| Formula | Space group | System | measured | Theory | Remark | Result |
|---|---|---|---|---|---|---|
| monoclinic Ga2O3 | - | (Sn_Ga–C_O) defect complex | - | PBE0 | C_O–Sn_Ga(+5) may not be converged | binding energy (positive if they attract) (C_O(+4) + Sn_Ga(+1) → C_O–Sn_Ga(+5)) -0.99 eV |
| monoclinic O15Pb4SSi3Zn2 | P2_1 | - | - | DFT-r2SCAN | - | hydrostatic bulk modulus 53.8 GPa |
| trigonal zirconium niobium gallium carbide (ZrNb3Ga2C2) | P3m1 | - | - | DFT-r2SCAN | - | bulk modulus 175 GPa |
| tetragonal Ni-Ga-Al compound Ni3GaAl2 | P4/mmm | - | - | DFT-r2SCAN | - | resistivity times mean free path along worst axis 8.56 ×10⁻¹⁶ Ω m² |
| ilmenite-type CdGeO3 | - | - | CdGeO3 (garnet): longitudinal speed of sound 5.77 km/s (polycrystal, sample density 6.50 g/cm3); CdGeO3 (phase not stated): transverse speed of sound 2.44 km/s (polycrystal, complex structure, not garnet, bulk density 5.71 g/cm3) | DFT-r2SCAN | - | bulk over shear modulus 2.90; longitudinal sound speed 6.13 km/s; transverse sound speed 2.98 km/s; mean sound speed 3.35 km/s; Debye temperature 444 K; minimum lattice thermal conductivity 1.3 W/(m K) |
| Sr0.5Ca0.5ZrO3/SrSnO3 interface (substrate: Sr0.5Ca0.5ZrO3(001)) | - | - | - | a dielectric-dependent hybrid + SOC | - | hole barrier from the first layer into the second 0.102 eV; calculated first layer's gap 6.002 eV; calculated second layer's gap 4.221 eV |
| orthorhombic zirconium boride (ZrB) | Pnma | - | - | DFT-r2SCAN | - | quadrupole coupling size (B) 0.328 MHz; highest NQR line (B) 0.168 MHz |
| Zr3S | Cmcm | - | - | DFT-r2SCAN | metallic, and in good metals electrons carry most of the heat | electronic thermal conductivity by Wiedemann Franz at 300 K 11 W/(m K); bulk over shear modulus 2.10; longitudinal sound speed 5.58 km/s; transverse sound speed 3.01 km/s; mean sound speed 3.36 km/s; Debye temperature 371 K; minimum lattice thermal conductivity 0.89 W/(m K) |
| monoclinic BaO5Si2 | C2/c | - | - | DFT-r2SCAN | - | bulk modulus 56 GPa |
| diamond cubic Si | Fd-3m | (Na_i–Zn_Si) defect complex | - | DFT-HSE06 | - | transition level above valence band (0/-1) 0.28 eV; transition level below conduction band (0/-1) 0.86 eV |
| geikielite (MgO3Ti) | - | - | - | DFT-r2SCAN | - | mean phonon frequency (Mg) 317 cm-1; mean phonon frequency (Ti) 333 cm-1; mean phonon frequency (O) 456 cm-1 |
| hexagonal yttrium rhodium gallium silicide (Y3RhGa3Si2) | P-62m | - | - | DFT-r2SCAN | - | permittivity at 633 nm (ε1) 9.5; permittivity at 633 nm (ε2) 22 |
| NiSb in contact with ZnO(0001) | - | - | - | r2SCAN with HSE06 band edges | this method failed its lab check | electron barrier -0.34 eV; hole barrier 2.84 eV |
| Rh5Ir4Cu | P4/mmm | - | - | DFT-r2SCAN | - | absorption of a small sphere in water (400 to 700 nm) 7.0 μm²/μm³; absorption of a small sphere in water (700 to 1350 nm) 1.7 μm²/μm³ |
| orthorhombic lithium manganese fluoride (LiMnF5) | Pmmn | - | - | r2SCAN+U | - | hole mass (along a) 5.5 m_e; hole mass (along b) 5.7 m_e; hole mass (along c) 16 m_e |
| YNiZn | P-62m | - | - | DFT-r2SCAN | - | unscreened plasma energy of free electrons 3.84 eV; least unscreened plasma energy over polarisations 3.20 eV; lowest plasmon 14.00 eV; plasmonic quality −ε1/ε2 at 633 nm 0.28; sunlight absorbed by an opaque piece 36 %; daylight through a 10 nm film 26 % |